Computed values

compound  space group  theory  result
fluorite-type AuGa2  -  PBE  unit cell volume (12 atoms) 239.5 Å³
orthorhombic Y4AsSb3  Cmmm  LDA  unit cell volume 424.8 Å³; number of formula units Z 2
hexagonal MgGe5  P-62m  TM  unit cell volume 106.8 Å³; number of formula units Z 1
In2Te5  I4/m  PBEsol  unit cell volume (14 atoms) 465.1 Å³
orthorhombic CdBiAs  I212121  r2SCAN+rVV10  unit cell volume 341.5 Å³; number of formula units Z 4
monoclinic SnGeTe2  Cm  revPBE  unit cell volume 259.2 Å³; number of formula units Z 2
Mo4Co3  P6/mmm  r2SCAN  unit cell volume 91.77 Å³; number of atoms in the cell 7
monoclinic P2Se  C2/m  r2SCAN+rVV10  unit cell volume (Z = 4) 307.0 Å³; volume per atom 25.58 Å³
ScAgIn  Pm  r2SCAN  unit cell volume (3 atoms) 62.63 Å³; volume per atom 20.88 Å³
monoclinic CdPb3Sn2Se4Te2  C2  PET-OMat-S (machine-learned potential)  unit cell volume (24 atoms) 720.9 Å³
AlB2-type vanadium diboride  P6/mmm  mBEEF  unit cell volume 23.25 Å³; number of atoms in the cell 3
rhombohedral MoSTe  R3m  PET-OMat-S+D3(BJ) (machine-learned potential)  unit cell volume (hexagonal axes) 180.9 Å³; number of formula units Z 3; volume per atom 20.10 Å³